1. Nb2CS (space group Pmmn), no spin: DFT-r2SCAN formation energy -0.9 eV atom⁻¹
2. bismuth sulphide (Bi2S3) (space group R-3c): r2SCAN+rVV10 formation energy -0.4 eV atom⁻¹ [expt.: Bi2S3 (bismuthinite, Pnma): formation enthalpy -143.1 kJ/mol]
3. orthorhombic VIr: PET-OMat-S (machine-learned potential) formation energy -0.5 eV atom⁻¹
4. α-cristobalite silicon(IV) oxide (space group P4_12_12): DFT-r2SCAN formation energy -3.1 eV atom⁻¹ [expt.: formation enthalpy -909.5 kJ/mol (α-cristobalite, 298 K)]
5. LiBaH3 (space group Pm-3m): DFT-r2SCAN formation energy -0.6 eV atom⁻¹
6. Rb5Ti12N18 (space group P2/m): DFT-r2SCAN formation energy -1.4 eV atom⁻¹
7. LiAgPbF6 (space group P312): r2SCAN+SOC formation energy -2.1 eV atom⁻¹
8. Zr3PtNi2Zn3 (space group P-62m): SevenNet-0 (machine-learned potential) formation energy -0.6 eV atom⁻¹
9. BaSn2 (space group P6_3/mmc): DFT (LDA) formation energy -0.7 eV atom⁻¹
10. Ir3Ni3Cd2 (space group Pmmm): MACE-MPA-0 (machine-learned potential) formation energy 0.3 eV atom⁻¹
11. ScNi4Ga (space group F-43m): DFT-r2SCAN formation energy -0.4 eV atom⁻¹
12. Zn3GeS2Se2 (space group Cmmm): DFT-r2SCAN formation energy -0.5 eV atom⁻¹
13. Rb2Au6Se3S (space group Cm): optB86b-vdW (remark: doubtful: it includes the strain energy of another functional's geometry) formation energy -0.4 eV atom⁻¹
14. Sr2BiFeO6 (space group Fm-3m): r2SCAN+U formation energy -2.2 eV atom⁻¹
15. Ra2ZrSnO6 (space group Fm-3m): optB88-vdW (remark: doubtful: it includes the strain energy of another functional's geometry) formation energy -3.0 eV atom⁻¹
16. GdScWO6 (space group Pna2_1): DFT-r2SCAN formation energy -3.2 eV atom⁻¹